Simulation summary

## NaCaBi [F-43m]
r2SCAN+rVV10 results
unit-cell volume (Z = 4): 413.0 Å³

## LiGaO2 [R-3m]
MS2 results
unit-cell volume (hexagonal axes, Z = 3): 128.5 Å³

## β-platinum diiodide
PBEsol results
unit-cell volume: 381.6 Å³
number of atoms in the cell: 12

## Al₃NiPt₂Zr₂Hf [Imm2, #44]
PBEsol results
unit-cell volume: 600.8 Å³
number of atoms in the cell: 36

## antifluorite rubidium sulphide [Fm3̄m, #225]
vdW-DF3-opt2 results
unit-cell volume (Z = 4): 454.8 Å³

## Al₂InSb₃ [P6₃mc, #186]
r2SCAN+rVV10 results
unit-cell volume: 370.8 Å³
number of formula units Z: 2
volume per atom: 30.90 Å³

## CaAu4ZnIn [I-4m2]
GAM results
unit-cell volume: 298.3 Å³
number of atoms in the cell: 14
volume per atom: 21.31 Å³

## TiCoNaO₄ [P2₁/m, #11]
r2SCAN+U results
unit-cell volume: 160.3 Å³
number of atoms in the cell: 14

## PtSnTiS₆ [P3m1, #156]
optB88-vdW results
unit-cell volume (Z = 1): 187.9 Å³

## CuRh₂NbTi [Ama2, #40]
MACE-MPA-0 (machine-learned potential) results
unit-cell volume: 626.6 Å³
number of formula units Z: 8
volume per atom: 15.66 Å³

## KCsSiF₆ [F4̄3m, #216]
LDA results
unit-cell volume (36 atoms): 580.6 Å³

## TiNiTe₄ [P3̄m1, #164]
r2SCAN+rVV10 results
unit-cell volume: 1202 Å³
number of atoms in the cell: 48